Computed values

r²SCAN run on crystalline VWN2 gate electrode on HfSiO4, with 4.5 interfacial O atoms per nm² (remark: a learned potential made the glass) finished: vacuum work function of the electrode cleaved from the insulator = 5.590 eV